La3Al2Ge2 (space group Immm) by r²SCAN => formation energy per atom -0.81 eV atom⁻¹
IrTeCl (space group C2/m) by r2SCAN+rVV10 => formation energy per atom -0.45 eV atom⁻¹
triclinic Hg3As2O2F8 (space group P-1) by r2SCAN+rVV10 => formation energy per atom -1.76 eV atom⁻¹
defect chalcopyrite cadmium gallium telluride (space group I-4) by r2SCAN+rVV10 (remark: doubtful: it includes the strain energy of another functional's geometry) => formation energy per atom -0.44 eV atom⁻¹
rhombohedral AlInO3 (space group R3m) by rSCAN => formation energy per atom -2.60 eV atom⁻¹
ZrTaC2 (space group P4/nmm) by PET-OMAD-S (machine-learned potential) => formation energy per atom -0.84 eV atom⁻¹
AuCd-type IrMo by PBE => formation energy per atom -0.33 eV atom⁻¹
trigonal CuAuGe2 (space group P-3m1) by PET-MAD-S 1.6 (machine-learned potential) => formation energy per atom 0.11 eV atom⁻¹
tetragonal silver bismuth tungstate (space group I-4) by HSE06 => formation energy per atom -1.69 eV atom⁻¹
orthorhombic PtRb2P2 (space group Cmcm) by r2SCAN+rVV10 => formation energy per atom -0.63 eV atom⁻¹
B2 CoGa (space group Pm-3m) by PBEsol => formation energy per atom -0.34 eV atom⁻¹ [experiment: formation enthalpy = -71 kJ/mol (B2)]
Hg3S2F2 (space group I213) by PBE => formation energy per atom -0.77 eV atom⁻¹